Computed values

1. rhombohedral Ni2SnPbO6 in R3: rev-vdW-DF2+U (remark: other calculations of this phase find no net moment) magnetic moment 4.0 μB/formula unit
2. hexagonal AlB in P63/mmc: DFT-r2SCAN total spin moment 0.00 μB/formula unit
3. monoclinic InNbO3 in Cc: DFT-r2SCAN net moment m per formula unit 0.00 Bohr magnetons
4. hexagonal TiIn2 in P6/mmm: optB86b-vdW magnetic moment per formula unit 0.94 μB
5. monoclinic K2HfO2(O2) in C2/c: DFT-r2SCAN net magnetisation 0.00 μB per formula unit
6. monoclinic NaAs in P21/c: HSEsol net moment 0.00 μB/formula unit
7. monoclinic Na2Ni2CoO6 in C2/m: r2SCAN+U net magnetisation 0.00 μB per formula unit
8. LaSc5Zn6 in Immm: DFT-r2SCAN net moment per formula unit 0.88 μB
9. orthorhombic Sr2ScIn3O8 in Pmn21: DFT-r2SCAN magnetic moment 0.00 μB per formula unit
10. tetragonal Co14Ni in P42/mnm: DFT-r2SCAN magnetic moment per formula unit 26.76 μB
11. monoclinic YZrO2N in C2/m: DFT-r2SCAN net magnetisation 0.00 μB per formula unit
12. Co5MnAu6O12 in C2/m: r2SCAN+U total spin moment per formula unit 0.00 μB